Mg4CdS5 [No. 160] by MACE-MPA-0 (machine-learned potential) => volume of the unit cell (hexagonal axes) 714.7 Å³, number of atoms in the cell 30
XA-type Ti2CoAl by DFT (LDA) => unit cell volume 214.9 Å³, number of atoms in the cell 16, volume per atom 13.43 Å³
L12 CrPd3 [No. 221] by mBEEF (remark: not the ground state) => unit-cell volume 58.08 Å³, number of formula units Z 1, volume per atom 14.52 Å³
ZrVSi2 [No. 47] by DFT-PBE => cell volume 62.36 Å³, number of formula units Z 1, volume per atom 15.59 Å³
RuNi2Cu3 [Pm] by PET-OMat-S (machine-learned potential) => unit cell volume 71.12 Å³, number of formula units Z 1
cubic Ca2Sn [Fm-3m] by DFT-r2SCAN => cell volume V 429.4 Å³, number of formula units Z 4
CdB2O4 [No. 66] by B3LYP => unit cell volume 271.9 Å³, number of formula units Z 4
A15 Nb3Au by DFT-PBE => cell volume V (8 atoms) 143.6 Å³
MnMoO4 [I41/a] by PBE+U => cell volume V (24 atoms) 289.4 Å³
LiTlFe2Br8 [No. 12] by r2SCAN+U+rVV10 => unit-cell volume 752.4 Å³, number of formula units Z 2, volume per atom 31.35 Å³
InAgAu2Sn2 [No. 71] by DFT-r2SCAN => volume of the conventional unit cell 260.2 Å³, number of formula units Z 2
L12 HfPt3 [Pm-3m] by SG4 => conventional cell volume 62.98 Å³, number of formula units Z 1